crystal; symmetry; system; method; remark; result
Y3MgPt8; No. 160; -; r²SCAN; -; "imaginary part of the dielectric constant due to interband transitions at 0.5 eV 76; imaginary part of the dielectric constant due to interband transitions at 0.75 eV 60; imaginary part of the dielectric constant due to interband transitions at 1 eV 43; imaginary part of the dielectric constant due to interband transitions at 1.25 eV 21; imaginary part of the dielectric constant due to interband transitions at 1.5 eV 19; imaginary part of the dielectric constant due to interband transitions at 2 eV 25"
InPTe4; No. 112; -; r²SCAN+rVV10; -; "hole effective mass in the ab plane 1.6 mₑ; c-axis hole mass m_h,c 0.92 mₑ"
V2MoRu; Fm-3m; -; r²SCAN; -; "imaginary part of the dielectric constant due to interband transitions at 0.5 eV 89; imaginary part of the dielectric constant due to interband transitions at 0.75 eV 133; imaginary part of the dielectric constant due to interband transitions at 1 eV 92; imaginary part of the dielectric constant due to interband transitions at 1.25 eV 51; imaginary part of the dielectric constant due to interband transitions at 1.5 eV 37; imaginary part of the dielectric constant due to interband transitions at 2 eV 38"
Tl2PbNb2O7; C2/m; -; r²SCAN+rVV10; -; "avg. Bader charge (Tl) 0.76 e; avg. Bader charge (Pb) 1.46 e; avg. Bader charge (Nb) 2.85 e; avg. Bader charge (O) -1.24 e"
ScPd9Te2; No. 123; -; r²SCAN; -; density of electronic states at ε_F 0.69 per eV per atom
InAsO4·H2O; P-1; (1-10) surface, ending in H (out of H2O) over OH (out of H2O) and O, from the bulk band edges; r²SCAN; -; valence band maximum below the vacuum level 7.86 eV
ordered PbMgSnTe1.5Se1.5; No. 7; 2/2 SL; HSE06; -; theoretical VBM–CBM gap 0.64 eV
Ca2NiCoN2; No. 132; double counting: fixed, bands: r2scan, kelvin: 600; r²SCAN+DMFT at 600 K with a fixed double counting; -; smaller of the magnetic-ion shares of the valence and conduction band edge states in DMFT, taken as 0 when no gap exists or a wide band sets it 0.00 %
CoNi2; I4/mmm; -; r²SCAN+SOC; -; magnetic moment 1.06 μB/atom
(111)-oriented Ta3Ni2Si surface; No. 227; terminated by a half-occupied layer of Ta, with Si beneath; r²SCAN; -; work function 4.34 eV
KBiTe2; No. 166; -; r²SCAN+rVV10; -; "energy above hull (E_hull) 0.0 meV/atom; cohesive energy 2.85 eV per atom; calculated density 5.75 g cm⁻³; heat of formation with spin-orbit effects included -0.665 eV per atom"
Ti3RhCo5Ir3; No. 10; -; r²SCAN; doubtful: two programs disagree under PBEsol; V/N 12.6 Å^3/atom
FeNi6Pd; No. 187; -; r²SCAN; -; "reflectance at a wavelength of 450 nm 65 %; reflectance at a wavelength of 550 nm 67 %; reflectance at a wavelength of 633 nm 67 %; reflectance at a wavelength of 650 nm 67 %"
monoclinic BaBiO3(20-1) on a rhombohedral NiBr2(0001) substrate; -; -; r²SCAN+rVV10; -; "work of separation (WoS) 0.24 J m⁻²; d_min (film–substrate) 3.49 angstrom; interface dipole barrier -1.17 eV"
NbVO4; No. 18; -; r²SCANh; -; magnetic moment 0.00 μB/atom
(010)-oriented Ba2GeSe4 surface; No. 11; Se-terminated, with Ba2GeSe2 beneath, from the bulk band edges; HSE06; -; E_vac − E_CBM 3.51 eV
BeCdSi2As4; I-4; -; r²SCAN; signs depend on the cell's orientation; "piezoelectric coefficient d14 1.3 pC/N; piezoelectric coefficient d15 -0.2 pC/N; piezoelectric coefficient d31 0.4 pC/N; piezoelectric coefficient d36 2.5 pC/N"
MnVF5; No. 71; -; r²SCAN+U; -; "first-order pressure coefficient of the electronic gap -5.1 meV/GPa; theoretical band-gap deformation potential dE_g/d ln V 0.47 eV; theoretical a_V (lowest direct gap) 0.39 eV; volume scaling exponent of the magnetic moment 0.03; inverse volume compressibility 90.6 GPa"
Mo2Si2O7; No. 162; -; r²SCAN+U, at 300 K with vibrations; -; V(300 K) from r2SCAN+U including phonons 13.38 Å^3/atom
half-Heusler VRuSb; F-43m; holes; HSE06+SOC; -; "Seebeck coefficient at 900 K and a carrier concentration of 1e+19 cm⁻³ 570 μV K⁻¹; Seebeck coefficient at 900 K and a carrier concentration of 1e+20 cm⁻³ 384 μV K⁻¹; Seebeck coefficient at 900 K and a carrier concentration of 1e+21 cm⁻³ 200 μV K⁻¹"
Sr6N2BiSb; No. 225; -; PBEsol; -; "calculated density 5.343 g cm⁻³; average nearest-neighbor distance 2.794 angstrom; cell length a 10.32 angstrom; mean Bi–neighbor distance (12 nearest neighbors) 3.649 angstrom; mean Sb–neighbor distance (12 nearest neighbors) 3.649 angstrom"
Nb5Ru4B; No. 139; non-spin-polarized; r²SCAN; -; V/N 15.3 Å^3/atom
PtNO2F6; Cmmm; at 1.5 GPa; HSE06+D3(BJ); -; magnetic moment 0.10 μB/atom
Ni6Ga2In; No. 12; -; WC; doubtful: it includes the strain energy of another functional's geometry; enthalpy of formation -0.14 eV per atom
SrMnSbO6; P312; at 300 K; r²SCAN+U; -; "lattice contribution to the thermal conductivity parallel to a 3.1 W/(m K); lattice thermal conductivity along the b axis 3.1 W/(m K); κ_L along c 2.5 W/(m K)"
CaIrIn3Ga; No. 51; -; r²SCAN; -; (ρλ)_max (worst transport axis) 49.1 ×10⁻¹⁶ Ω m²
AgGaSeS; No. 115; 2/2 SL; PBEsol; -; enthalpy of formation -0.43 eV per atom
Ir3PdSn4; No. 14; -; LDA; -; enthalpy of formation -0.32 eV per atom
Ba2Si5N8; No. 31; missing Si atom, 2a position with (x, y, z) = (0, 0.6, 0.47); HSE06; -; "(+/2+) level relative to the valence band maximum 0.58 eV; (+/2+) level's depth below the conduction band minimum 3.55 eV; (2−/−) level relative to the valence band maximum 1.98 eV; (2−/−) level's depth below the conduction band minimum 2.14 eV; (3−/2−) level relative to the valence band maximum 2.07 eV; (3−/2−) level's depth below the conduction band minimum 2.06 eV"
C20H32Cl2CuN4O12; P-1; -; r²SCAN+rVV10; -; "per-atom electron population of the occupied N(2p) states 2.2; band center ε_2p − E_VBM of occupied N states -7.05 eV; per-atom electron population of the occupied H(1s) states 0.5; band center ε_1s − E_VBM of occupied H states -7.00 eV; per-atom electron population of the occupied Cu(3d) states 9.2; band center ε_3d − E_VBM of occupied Cu states -2.07 eV"
La8P3NSe4; No. 166; -; r²SCAN+rVV10; -; "reflectance at a wavelength of 450 nm 27 %; reflectance at a wavelength of 550 nm 21 %; reflectance at a wavelength of 633 nm 12 %; reflectance at a wavelength of 650 nm 10 %"
Al12W5O33; C2/m; -; r²SCAN; -; V/N 9.8 Å^3/atom